| compound | space group | system | method | result |
|---|---|---|---|---|
| RhIr3 | I4/mmm | - | r²SCAN | shear modulus 220 GPa; Young's modulus 547 GPa |
| C2N2Te | Cmce | under 1.5 GPa | r2SCAN+D3(BJ) | calculated Eg (direct) 3.272 eV |